{"formula": "monoclinic CrHf2NbN4", "sg": "#12", "xc": "PBEsol+DMFT", "max. long-lived d moment (PM state) [μ_B]": 2.224, "instantaneous d-shell moment (maximum over sites) [μ_B]": 2.628}
{"formula": "orthorhombic SiO2", "sg": "#20", "case": "[001] axis strained uniaxially by +3%", "xc": "r2SCAN", "E(ε) − E(0) [meV per atom]": 1.853, "longitudinal stress in uniaxial tension (+) or compression (−) [GPa]": 1.241}
{"formula": "orthorhombic Mo3Ag", "sg": "#71", "xc": "SG4", "average DOS within approximately ±0.2 eV of the Fermi level [states/eV per atom]": 0.785, "Fermi velocity averaged over the Fermi surface [10⁵ m/s]": 4.019}
{"formula": "tetragonal NiPd9Zn2", "sg": "#123", "xc": "r2SCAN", "Ni 3d PDOS per atom integrated over occupied states": 8.7, "nickel 3d band centre (filled states only, Fermi level at zero) [eV]": -1.97, "Pd 4d PDOS per atom integrated over occupied states": 9.4, "palladium 4d band centre (filled states only, Fermi level at zero) [eV]": -2.71, "Zn 3d PDOS per atom integrated over occupied states": 10, "zinc 3d band centre (filled states only, Fermi level at zero) [eV]": -7.00}
{"formula": "ZrSiO4", "sg": "P4/nbm", "observed": "ZrSiO4 (phase not stated): thermal conductivity = 5.81 W/(m K) (ceramic); ZrSiO4 (zircon, I41/amd): thermal conductivity = 0.0401 W/(cm K) (single crystal, in the basal plane, 318.7 K, natural crystal with some impurity), thermal conductivity = 4.05 W/(m K) (single crystal, along c, 311 K, natural mineral, high vacuum apparatus)", "xc": "r2SCAN", "lowest zone-center optical phonon frequency (negative if imaginary) [cm-1]": 166.1, "lattice thermal conductivity (κxx + κyy + κzz)/3 at 300 K [W m⁻¹ K⁻¹]": 15.89, "phonon thermal conductivity perpendicular to the c-axis at 300 K [W m⁻¹ K⁻¹]": 14.02, "lattice thermal conductivity parallel to c (300 K) [W m⁻¹ K⁻¹]": 19.62, "mean κ_lat of the monoisotopic crystal at T = 300 K [W m⁻¹ K⁻¹]": 16.27}
{"formula": "Y7Au3", "sg": "P63mc", "xc": "r2SCAN", "orbital-resolved DOS at EF for Y 4d (eV⁻¹ per Y atom)": 0.97, "orbital-resolved DOS at EF for Au 5d (eV⁻¹ per Au atom)": 0.050}
{"formula": "tetragonal NbVO4", "sg": "#88", "xc": "r2SCAN+U", "hole effective density of states (Nv) at 300 K [cm^-3]": 1.6e+20, "energy offset ΔE to the next same-spin valence band [eV]": 0.31, "energy separation between the spin-up and spin-down valence-band maxima [eV]": 1.82}
{"formula": "chalcopyrite AgAlS2", "xc": "r2SCAN", "root-mean-square displacement of Ag along one axis at 0 K [Å]": 0.055, "root-mean-square displacement of Al along one axis at 0 K [Å]": 0.052, "root-mean-square displacement of S along one axis at 0 K [Å]": 0.053}
{"formula": "tetragonal NiIr3", "sg": "#139", "xc": "r2SCAN", "real permittivity ε′ at 633 nm": -21, "imaginary part of the dielectric function at 633 nm": 36}
{"formula": "BaSbF5", "sg": "Pbcm", "case": "holes", "xc": "HSE06 with spin–orbit coupling", "absolute Seebeck coefficient S(T = 300 K) at doping level N = 1e+18 cm⁻³ [μV/K]": 610, "absolute Seebeck coefficient S(T = 300 K) at doping level N = 1e+19 cm⁻³ [μV/K]": 412, "absolute Seebeck coefficient S(T = 300 K) at doping level N = 1e+20 cm⁻³ [μV/K]": 220, "absolute Seebeck coefficient S(T = 300 K) at doping level N = 1e+21 cm⁻³ [μV/K]": 61}
{"formula": "cubic Ba2ScOsO6", "sg": "#225", "xc": "r2SCAN", "Os-projected spin moment magnitude from a calculation with spin-orbit coupling [μ_B]": 1.26}
{"formula": "CsAgPuSeS2", "sg": "P21/m", "xc": "r2SCAN+rVV10", "formation energy [eV per atom]": -1.38}
{"formula": "CaIn2P2", "sg": "P63/mmc", "xc": "derived from HSE06 and from an estimate of the branch point (r2SCAN+rVV10)", "shifted branch-point energy relative to the conduction band minimum [eV]": -1.354}
{"formula": "rhombohedral PtAg3", "sg": "#166", "case": "(11-20) slab, 5.6 Å thick", "xc": "WC", "WF [eV]": 4.22}
{"formula": "rhombohedral Y2Rh3Al", "sg": "#166", "xc": "r2SCAN", "magnitude of e²qQ/h at the Al site [MHz]": 9.75, "highest Al NQR frequency [MHz]": 2.92}
{"formula": "RaLaBr4", "sg": "C2/c", "xc": "r2SCAN+rVV10", "electronic density of states at the Fermi level N(EF) [per eV per atom]": 0.090}
{"formula": "monoclinic ZrO2", "sg": "#14", "case": "complex of a Sr atom occupying a Zr lattice site and a Si atom occupying a Zr lattice site", "xc": "HSE06", "remark": "the host may rearrange around Si_Zr–Sr_Zr(0); a level of Si_Zr–Sr_Zr may be missing", "M_tot (q = 0) [μ_B]": 0}
{"formula": "monoclinic NaAg2Bi3Se6", "sg": "#12", "xc": "r2SCAN+rVV10", "average volume per atom [A^3/atom]": 24.9}
{"formula": "tetragonal ScVSn", "sg": "#129", "xc": "r2SCAN", "remark": "The state that began with all its spins parallel has moments of quite other sizes, and lies 174 meV per spin above this order in r2SCAN, which is far less than in the model. So its spins don't follow the model, and none of these values can be relied on", "mean local plus induced spin moment per V atom [μ_B]": 2.08}
{"formula": "interface of Cd0.5625Hg0.4375S with CdS, pseudomorphic on CdS0.6875Se0.3125(001)", "xc": "HSE06 with spin–orbit coupling", "ΔEc (CdS relative to Cd0.5625Hg0.4375S) [eV]": 0.521, "ΔEv (Cd0.5625Hg0.4375S relative to CdS) [eV]": 0.289, "computed band gap of Cd0.5625Hg0.4375S [eV]": 1.229, "computed band gap of CdS [eV]": 2.039}
{"formula": "tetragonal WOBr4", "sg": "#79", "xc": "r2SCAN and r2SCAN+rVV10", "static dielectric constant κ": 9.0}
{"formula": "AgGaO2", "sg": "Pna21", "xc": "r2SCAN", "VB1–VB2 splitting [eV]": 0.00}
{"formula": "BaC2O4·H2O", "sg": "C2/m", "xc": "r2SCAN", "elastic stiffness constant C46 [GPa]": -2.7}
{"formula": "tetragonal ScZrN2", "sg": "#123", "xc": "r2SCAN", "average volume per atom [A^3/atom]": 11.7}
{"formula": "orthorhombic Ca5Bi6O8Cl12", "sg": "#71", "xc": "AMSET without the carriers' screening of phonons (r2SCAN's bands fitted to HSE06's, with spin-orbit coupling)", "ratio of POP to total scattering rate for electrons in the pristine crystal at T = 900 K [%]": 92, "n-type power factor anisotropy at 900 K (AMSET, best-axis peak over worst-axis value at the same doping)": 1000, "maximum n-type power factor along the best axis at 900 K (AMSET) [μW/(cm K²)]": 4.2, "σ (AMSET, ne = 10¹⁹ cm⁻³, T = 900 K) [S/cm]": 2, "μn from AMSET at 900 K and 10¹⁹ electrons/cm³ [cm² V⁻¹ s⁻¹]": 1}
{"formula": "monoclinic ordered SiTe0.5Se0.5", "sg": "#6", "case": "(012) slab", "xc": "r2SCAN+rVV10", "surface formation energy [J/m2]": 0.37}
{"formula": "hexagonal CsVI3", "sg": "#194", "xc": "r2SCAN+U+rVV10", "specific heat at constant volume at 298 K [J/g·K]": 0.216}
{"formula": "Ba3ZnON2", "sg": "P4/mmm", "case": "(100) surface, ending in half a plane of Ba2O over BaZnN2, from the bulk band edges", "xc": "HSE06", "remark": "The ionisation energy lies outside the usual range, so it may be wrong", "E_vac − E_CBM [eV]": 0.50}
{"formula": "rhombohedral CaMgO2", "sg": "#166", "xc": "r2SCAN, of the electrons alone, at long wavelengths", "birefringence Δn": 0.002, "refractive index n": 1.839}
{"formula": "monoclinic Ca2HfZrN4", "sg": "#10", "xc": "MS-PBEl", "mh* (harmonic average over directions) [m₀]": 0.400}
{"formula": "tetragonal Ag2TcF6", "sg": "#136", "xc": "r2SCAN", "depth of the opposite-spin VBM below the overall VBM [eV]": 0.32, "onset of opposite-spin states above the bottom of the conduction band [eV]": 0.29}
{"formula": "ZnGeO3", "sg": "Amm2", "xc": "r2SCAN", "elastic stiffness constant C44 [GPa]": 17.7, "elastic stiffness constant C55 [GPa]": 39.5, "elastic stiffness constant C66 [GPa]": 32.1}